First-principles data

TlSeO3F (P21/m, no. 11) by PBEsol -> cell volume (12 atoms) 194.3 Å³, volume per atom 16.19 Å³
H (Pa-3, no. 205) by PET-OMAD-S+D3(BJ) (machine-learned potential) -> cell volume (8 atoms) 89.98 Å³, volume per atom 11.25 Å³